Calculated properties

CaAlAsO (P63mc) | SevenNet-0 (machine-learned potential) | unit cell volume (Z = 2) 153.2 Å³
Zn2BiBr (P3m1) | PBE+D3(BJ) | unit cell volume 122.1 Å³ | number of atoms in the cell 4
IrRh (P-6m2) | r2SCAN | cell volume 28.14 Å³ | number of formula units Z 1
Cd2Hg5S7 (R3m) | Stillinger-Weber (force field) | volume of the unit cell (hexagonal axes) 1052 Å³ | number of atoms in the cell 42
cubic strontium stannate (Pm-3m) | PBEsol | unit cell volume 66.69 Å³ | number of formula units Z 1
ScNiTiSi2 (C2/m) | r2SCAN | unit cell volume (20 atoms) 298.4 Å³ | volume per atom 14.92 Å³
ScHf5N3 (C2/m) | r2SCAN | unit cell volume 553.3 Å³ | number of atoms in the cell 36
Hg3PbS2Se2 (Cmm2) | LAK (remark: doubtful: it relaxed to a cell whose proportions differ from the given one's by over 8%) | unit cell volume (16 atoms) 499.8 Å³
ZrMo5N6 (C2/m) | PBE | conventional cell volume 253.0 Å³ | number of atoms in the cell 24
Ca4TeSF4 (Cmmm) | PET-MAD-S 1.6 (machine-learned potential) | cell volume (Z = 2) 364.4 Å³
LiScS2 (R-3m) | HSE06 | volume of the conventional unit cell (hexagonal axes, Z = 3) 213.5 Å³
NbPt2 (Immm) | SOGGA11 | cell volume V 94.30 Å³ | number of formula units Z 2
RbErO2 (R-3m) | MACE-MPA-0+D3(BJ) (machine-learned potential) | unit cell volume (hexagonal axes, 12 atoms) 200.8 Å³ | volume per atom 16.73 Å³
Zr3Ti2Fe2Pd4Sn5 (P42/nmc) | PBEsol | conventional cell volume (32 atoms) 601.3 Å³ | volume per atom 18.79 Å³
Fe2Co3MnNi2 (Pmmm) | MACE-MPA-0 (machine-learned potential) | unit-cell volume 91.11 Å³ | number of atoms in the cell 8
MgSe (magnesium selenide) (P4/nmm) | LDA | conventional cell volume 87.80 Å³ | number of atoms in the cell 4
BaAlGeH (P3m1) | PET-OMAD-S (machine-learned potential) | conventional cell volume 83.02 Å³ | number of atoms in the cell 4 | volume per atom 20.75 Å³
Zr5Nb3 (P4/mmm) | r2SCAN+D3(BJ)-ATM | unit-cell volume (8 atoms) 166.2 Å³
Ti2Ni3CuGa2 (P3m1) | PET-OMat-S (machine-learned potential) | cell volume V (Z = 1) 108.5 Å³
P2H4 (P21/c) | r2SCAN+D4 | unit cell volume (Z = 2) 162.2 Å³
Nb2CN (R-3m) | r2SCAN | unit cell volume (hexagonal axes, Z = 6) 264.0 Å³
TiAg (P4/mmm) | r2SCAN | unit cell volume (2 atoms) 33.58 Å³
Ni3Ag (C2/m) | HSE06 (remark: doubtful: the cell isn't fully relaxed) | unit cell volume (Z = 2) 104.1 Å³ | volume per atom 13.02 Å³
ScInAl2N4 (P2/m) | PBEsol | unit-cell volume 80.67 Å³ | number of formula units Z 1
HfZr7 (Immm) | r2SCAN | conventional cell volume 369.8 Å³ | number of formula units Z 2
BeTa2 (I4/mcm) | PBEsol | volume of the conventional unit cell (12 atoms) 173.6 Å³
Ba10In2N3 (C2/m) | r2SCAN+rVV10 | cell volume (Z = 4) 2120 Å³
PtNi2Te3Se3 (R3) | r2SCAN+rVV10 | volume of the conventional unit cell (hexagonal axes) 568.7 Å³ | number of formula units Z 3
ordered Cd0.5Hg0.5Se0.5Te0.5 (P3m1) | BEEF-vdW | unit cell volume 413.7 Å³ | number of atoms in the cell 12
MgGaIrO5 (P-1) | r2SCAN | conventional cell volume 162.1 Å³ | number of formula units Z 2
VGe2 (vanadium digermanide) (P6222) | HSE06 | unit-cell volume 127.6 Å³ | number of formula units Z 3
TaPd3 (Fmmm) | vdW-DF3-opt1 | unit-cell volume (16 atoms) 241.9 Å³